Computed values

[r²SCAN] cadmium magnesium sulfide (Cd5MgS6) (Cm, #8): conventional cell volume = 598.5 Å³, number of formula units Z = 2
[GGA-PBE] BaAl2TiO6 (R-3): conventional cell volume (hexagonal axes, 30 atoms) = 416.0 Å³, volume per atom = 13.87 Å³
[r2SCAN+rVV10] BaTeS2 (Imm2, #44): conventional cell volume = 243.3 Å³, number of formula units Z = 2
[r2SCAN+SOC] lanthanum ruthenium selenide (La2RuSe) (P4/mmm, #123): conventional cell volume (4 atoms) = 107.7 Å³
[MACE-MPA-0 (machine-learned potential)] Hf-Rh-In compound HfRhIn5 (P4/mmm, #123): conventional cell volume (Z = 1) = 154.7 Å³
[r²SCAN] lead magnesium sulfide (PbMgS2) (P3m1, #156): conventional cell volume = 112.6 Å³, number of atoms in the cell = 4
[AM05] Ir-Ni-Sn compound IrNiSn4 (P4/mmm, #123): conventional cell volume = 122.5 Å³, number of atoms in the cell = 6, volume per atom = 20.41 Å³
[r²SCAN] praseodymium copper silicide (PrCuSi) (P6_3/mmc, #194): conventional cell volume (Z = 2) = 124.5 Å³
[r²SCAN] Li8Sb2O9 (P-1, #2): conventional cell volume (Z = 1) = 179.4 Å³
[optB88-vdW] elemental chlorine (Cmce, #64) (remark: doubtful: it relaxed to a cell whose proportions differ from the given one's by over 8%): conventional cell volume = 211.0 Å³, number of atoms in the cell = 8
[r2SCAN+rVV10] Pd5P8S2 (P2_1/c, #14): conventional cell volume = 518.4 Å³, number of formula units Z = 2
[r2SCAN+rVV10] α-Bi4Rh: conventional cell volume = 3384 Å³, number of formula units Z = 24